Calculated properties

When tetragonal ScSbSe (P4/nmm) is calculated with DFT-LDA, the frequency of the lowest Γ-point optical mode (negative values denote imaginary frequencies) is 48.53 cm^-1.